K2CuAuS4 (Amm2), element: Cu by harmonic phonons in HSE06 (as a correction to r²SCAN's) => upper edge divided by lower edge of the lowest-frequency gap in the HSE06 phonon spectrum (set to 1 without a gap) 1.07, harmonic ZPVE at the HSE06 level 33.4 meV per atom, HSE06 vibrational entropy S_vib at 298 K 292.0 J/(mol K), lattice heat capacity at 298 K from HSE06 harmonic phonons 183.2 J/(mol K), copper phonon band centre (HSE06 hybrid functional) 210 1/cm, HSE06 mean force constant of Cu 235 N/m
Mo0.79W0.21 metallic glass by r²SCAN (remark: a learned potential made the glass; some cells are partly ordered) => total DOS at the Fermi level 0.82 per eV per atom, unrenormalized Sommerfeld coefficient γ 2.3 ×10⁻⁴ k_B/K per atom
ordered Ta0.5Nb0.5W (F-43m) by r²SCAN => energy above the convex hull 27 meV per atom, cohesive energy (E_coh) 7.64 eV/atom, D(EF) 0.73 per eV per atom, bare electronic specific heat coefficient γ 3.46 mJ/(mol K²), mass per unit volume 15.9 g/cc, formation energy E_f calculated with spin–orbit coupling (SOC) -0.056 eV/atom
La6Te3SeS2 (C2/m) by r²SCAN+rVV10 => energy above the convex hull 3 meV per atom, cohesive energy (E_coh) 5.60 eV/atom, D(EF) 0.34 per eV per atom, bare electronic specific heat coefficient γ 9.6 mJ/(mol K²), mass per unit volume 6.30 g/cc, formation energy E_f calculated with spin–orbit coupling (SOC) -2.116 eV/atom
Fe4Co5 (I4/mmm) by PBEsol+DMFT => electronic specific-heat coefficient γ 113.22 mJ/(mol K²)
PtIn2 (Fm-3m) by r²SCAN => 50 K vibrational entropy 20.1 J/(mol K), 100 K vibrational entropy 54.0 J/(mol K), 200 K vibrational entropy 99.9 J/(mol K), 298 K vibrational entropy 128.7 J/(mol K), 600 K vibrational entropy 180.3 J/(mol K), 1000 K vibrational entropy 218.4 J/(mol K)
MnAl2Ge (Cmcm) by PBEsol+DMFT => electronic specific-heat coefficient γ 10.304 mJ/(mol K²)
CaLaAgTe3 (P21/m) by r²SCAN+rVV10 => constant-volume heat capacity at 50 K 76.8 J/(mol K), constant-volume heat capacity at 100 K 121.8 J/(mol K), constant-volume heat capacity at 200 K 141.6 J/(mol K), constant-volume heat capacity at 298 K 145.8 J/(mol K), constant-volume heat capacity at 600 K 148.8 J/(mol K), constant-volume heat capacity at 1000 K 149.4 J/(mol K)